First-principles data

1. MgAl₁₀O₁₆ (R3m, no. 160): rigid-ion Morse (force field) conventional cell volume (hexagonal axes, 81 atoms) 729.0 Å³
2. rhombohedral aluminum fluoride: PBE conventional cell volume (hexagonal axes, 24 atoms) 279.8 Å³, volume per atom 11.66 Å³